{"formula": "triclinic Sn3Bi3Sb", "sg": "P-1", "xc": "r2SCAN+rVV10", "density of states at the Fermi level [per eV per atom]": 0.48}
{"formula": "NaReO2F2", "sg": "Cmcm", "xc": "DFT-r2SCAN", "density of states at the Fermi level [per eV per atom]": 0.20}
{"formula": "Pd2Pt9In", "sg": "P4/mmm", "xc": "DFT-r2SCAN", "density of states at the Fermi level [per eV per atom]": 1.36}
{"formula": "tetragonal Ta3Ge2", "sg": "P4/mbm", "xc": "DFT-r2SCAN", "density of states at the Fermi level [per eV per atom]": 0.53}